{"formula": "NbO8Ti2V", "sg": "P2/m", "case": "biaxially strained by +0.5% in the (001) plane", "xc": "r²SCAN", "a-axis lattice constant [Å]": 4.664, "length of lattice vector b [Å]": 3.009, "cell parameter along the c axis [Å]": 9.276, "density ρ [g/cm^3]": 4.689, "mean distance to the closest neighbouring atom [Å]": 1.927, "minimum first-shell coordination distance d_min of V [Å]": 1.995}
{"formula": "hexagonal AlN (11-20)/trigonal Si3N4 (10-10) junction", "xc": "r²SCAN+rVV10 with HSE06 band edges", "valence band step from Si3N4 to AlN [eV]": -0.795, "conduction band step from Si3N4 to AlN [eV]": -1.29}
{"formula": "InN2Sc3", "sg": "P63/mmc", "xc": "r²SCAN", "average on-site force constant of Sc [N/m]": 201, "average on-site force constant of In [N/m]": 77, "average on-site force constant of N [N/m]": 181}
{"formula": "Rh2Ir2Cu", "sg": "P-3m1", "xc": "r²SCAN", "average QTAIM charge of Rh [e]": -0.06, "average QTAIM charge of Ir [e]": -0.03, "average QTAIM charge of Cu [e]": 0.17}
{"formula": "MgTaPt2", "sg": "P4/mmm", "xc": "PET-MAD-S 1.6 (machine-learned potential)", "atomic volume [Å³ per atom]": 15.8}
{"formula": "La2Pd3GaSn4", "sg": "P-4m2", "xc": "r²SCAN", "unscreened Drude ħω_p [eV]": 4.34, "lowest principal unscreened plasma frequency [eV]": 2.68, "lowest plasmon excitation energy [eV]": 12.58, "negative of the ratio of the real to the imaginary part of the permittivity at 633 nm": 0.17, "αs (opaque sample) [%]": 43, "visible light transmittance of a 10 nm film [%]": 27}
{"formula": "Ca6PtRh2", "sg": "Immm", "xc": "r²SCAN", "reflectance at 450 nm [%]": 49, "reflectance at 550 nm [%]": 49, "reflectance at 633 nm [%]": 50, "reflectance at 650 nm [%]": 51}
{"formula": "P63/mmc Ti3Al(20-21) on F-43m CuI(110)", "xc": "r²SCAN+rVV10", "remark": "this method failed a lab check: work of separation", "W_sep [J m⁻²]": 1.68}
{"formula": "FeInIr2", "sg": "Fm-3m", "xc": "PBEsol", "density ρ [g/cm^3]": 15.44, "mean distance to the closest neighbouring atom [Å]": 2.686, "a-axis lattice constant [Å]": 6.204, "mean distance d_avg of the 8 nearest atoms from the In site [Å]": 2.686}
{"formula": "AtKMgNiO6", "sg": "P312", "xc": "r²SCAN+U", "atomic volume [Å³ per atom]": 15.9}
{"formula": "RuIr2", "sg": "I4/mmm", "case": "on the lattice of RuPt2", "xc": "PBEsol", "electrical resistivity at 300 K [uOhm cm]": 8.3}
{"formula": "monolayer WSe2 on PtTe", "xc": "r²SCAN+rVV10", "unrelaxed work of separation W_sep [J m⁻²]": 0.329, "interface distance d [Å]": 3.482, "contact work function [eV]": 4.790, "vacuum-level shift ΔE_vac upon sheet adsorption [eV]": -0.049}
{"formula": "In2IrNd", "sg": "Cmcm", "xc": "r²SCAN", "electron occupation of the 5p subshell per indium atom": 2.1, "occupied In 5p band centre relative to EF [eV]": -3.00}
{"formula": "O6RhSc3", "sg": "R-3", "xc": "r²SCAN", "√⟨u²⟩ per Cartesian component for Sc at 0 K [Å]": 0.040, "√⟨u²⟩ per Cartesian component for Rh at 0 K [Å]": 0.030, "√⟨u²⟩ per Cartesian component for O at 0 K [Å]": 0.053}
{"formula": "C17H17BrClNO3", "sg": "P-1", "xc": "r²SCAN+rVV10", "computed bandgap [eV]": 2.93}
{"formula": "Cs2V2O6·H2O", "sg": "Pbcm", "xc": "r²SCAN", "ratio of bulk to shear moduli (K/G)": 2.45, "longitudinal speed of sound [km/s]": 3.23, "transverse elastic wave velocity vt [km/s]": 1.66, "Debye-averaged speed of sound [km/s]": 1.86, "Debye temperature TD [K]": 211, "theoretical minimum κL [W m-1 K-1]": 0.53}